## SrMgIrZn (#160)
r2SCAN meta-GGA results
unscreened plasma energy of free electrons: 3.90 eV
least unscreened plasma energy over polarisations: 2.80 eV
lowest plasmon: 5.74 eV
plasmonic quality −ε1/ε2 at 633 nm: 0.17
sunlight absorbed by an opaque piece: 42 %
daylight through a 10 nm film: 27 %

## ZrMnGa2 (P4/mmm)
r2SCAN meta-GGA results
unscreened plasma energy of free electrons: 3.48 eV
lowest plasmon: 15.29 eV
sunlight absorbed by an opaque piece: 44 %
daylight through a 10 nm film: 23 %
mean interband ε2 from 800 to 2500 nm: 38

## BaNi$_{5}$Ge$_{3}$ (#63)
r2SCAN meta-GGA results
unscreened plasma energy of free electrons: 2.71 eV
least unscreened plasma energy over polarisations: 2.43 eV
lowest plasmon: 13.12 eV
plasmonic quality −ε1/ε2 at 633 nm: 0.36
sunlight absorbed by an opaque piece: 41 %
daylight through a 10 nm film: 30 %

## SrYMg$_{2}$ (#123)
r2SCAN meta-GGA results
unscreened plasma energy of free electrons: 3.59 eV
least unscreened plasma energy over polarisations: 2.69 eV
lowest plasmon: 10.12 eV
plasmonic quality −ε1/ε2 at 633 nm: 0.37
sunlight absorbed by an opaque piece: 42 %
daylight through a 10 nm film: 40 %

## TaNb2Zn (P4mm)
r2SCAN meta-GGA results
unscreened plasma energy of free electrons: 5.00 eV
least unscreened plasma energy over polarisations: 4.68 eV
lowest plasmon: 19.72 eV
plasmonic quality −ε1/ε2 at 633 nm: 0.17
sunlight absorbed by an opaque piece: 37 %
daylight through a 10 nm film: 18 %

## CaY$_{2}$Pd$_{3}$ (#123)
r2SCAN meta-GGA results
unscreened plasma energy of free electrons: 5.59 eV
lowest plasmon: 10.08 eV
plasmonic quality −ε1/ε2 at 633 nm: 0.97
sunlight absorbed by an opaque piece: 37 %
daylight through a 10 nm film: 49 %
width of hyperbolic range: 0.00 eV

## Sr$_{3}$Mg$_{3}$Al$_{8}$ (#71)
r2SCAN meta-GGA results
unscreened plasma energy of free electrons: 3.42 eV
least unscreened plasma energy over polarisations: 2.49 eV
lowest plasmon: 12.27 eV
plasmonic quality −ε1/ε2 at 633 nm: 0.03
sunlight absorbed by an opaque piece: 38 %
daylight through a 10 nm film: 15 %

## YPt3Zn2 (P6/mmm)
r2SCAN meta-GGA results
unscreened plasma energy of free electrons: 5.00 eV
least unscreened plasma energy over polarisations: 3.73 eV
lowest plasmon: 12.58 eV
plasmonic quality −ε1/ε2 at 633 nm: 0.03
sunlight absorbed by an opaque piece: 36 %
daylight through a 10 nm film: 22 %

## Ba$_{5}$Ga$_{5}$Sn (#187)
r2SCAN meta-GGA results
unscreened plasma energy of free electrons: 2.44 eV
least unscreened plasma energy over polarisations: 2.17 eV
lowest plasmon: 9.91 eV
sunlight absorbed by an opaque piece: 50 %
daylight through a 10 nm film: 26 %
width of hyperbolic range: 0.00 eV

## Y2NiPdGa4 (Amm2)
r2SCAN meta-GGA results
unscreened plasma energy of free electrons: 3.98 eV
least unscreened plasma energy over polarisations: 3.32 eV
lowest plasmon: 14.09 eV
plasmonic quality −ε1/ε2 at 633 nm: 0.09
sunlight absorbed by an opaque piece: 44 %
daylight through a 10 nm film: 25 %

## LaYAu$_{2}$Si$_{2}$ (#164)
r2SCAN meta-GGA results
unscreened plasma energy of free electrons: 2.87 eV
least unscreened plasma energy over polarisations: 1.75 eV
lowest plasmon: 13.76 eV
plasmonic quality −ε1/ε2 at 633 nm: 0.20
sunlight absorbed by an opaque piece: 49 %
daylight through a 10 nm film: 39 %

## Sr2Mg4Sn3Bi (P-4m2)
r2SCAN meta-GGA results
unscreened plasma energy of free electrons: 4.19 eV
least unscreened plasma energy over polarisations: 0.28 eV
lowest plasmon: 11.47 eV
sunlight absorbed by an opaque piece: 48 %
daylight through a 10 nm film: 18 %
width of hyperbolic range: 0.85 eV

## BaRuZn2Ga (P4/mmm)
r2SCAN meta-GGA results
unscreened plasma energy of free electrons: 3.92 eV
least unscreened plasma energy over polarisations: 3.58 eV
lowest plasmon: 11.98 eV
interband onset: 0.49 eV
sunlight absorbed by an opaque piece: 61 %
daylight through a 10 nm film: 42 %

## ScPd$_{4}$CuGa$_{2}$ (#123)
r2SCAN meta-GGA results
unscreened plasma energy of free electrons: 5.37 eV
least unscreened plasma energy over polarisations: 4.23 eV
lowest plasmon: 12.85 eV
sunlight absorbed by an opaque piece: 41 %
daylight through a 10 nm film: 28 %
width of hyperbolic range: 0.00 eV

## Ba$_{2}$Au$_{2}$Sb (#12)
r²SCAN+rVV10 results
unscreened plasma energy of free electrons: 1.81 eV
least unscreened plasma energy over polarisations: 1.14 eV
lowest plasmon: 10.40 eV
sunlight absorbed by an opaque piece: 59 %
daylight through a 10 nm film: 35 %
width of hyperbolic range: 0.00 eV

## Ag$_{4}$Ga$_{3}$ (#148)
r2SCAN meta-GGA results
unscreened plasma energy of free electrons: 5.22 eV
least unscreened plasma energy over polarisations: 5.01 eV
lowest plasmon: 10.43 eV
plasmonic quality −ε1/ε2 at 633 nm: 1.0
sunlight absorbed by an opaque piece: 22 %
daylight through a 10 nm film: 18 %